DFT results

Compound	Symmetry	System	Theory	Result
Ti3SBr6Cl	P3m1	-	r2SCAN+U+rVV10	calculated least direct gap 1.56 eV
CdSTe (Te fraction 0.5)	P63mc	configurationally random alloy	HSE	calculated band gap with spin-orbit coupling 1.31 eV; calculated gap bowing 1.64 eV; bowing with spin-orbit coupling 1.89 eV
Pm-3m BaZrO3(100) on R-3m Bi2Se3(0001)	-	-	r2SCAN+rVV10	work of separation 0.391 J/m²; shortest distance across 3.12 Å; interface dipole -0.121 eV
NaLi6BiO6	R-3m	-	r²SCAN	electrons per atom (filled shells, Bi 6s) 1.0; band centre from the valence band top (filled shells, Bi 6s) -8.13 eV; electrons per atom (filled shells, Bi 6p) 1.2; band centre from the valence band top (filled shells, Bi 6p) -3.51 eV; electrons per atom (filled shells, O 2p) 5.3; band centre from the valence band top (filled shells, O 2p) -1.44 eV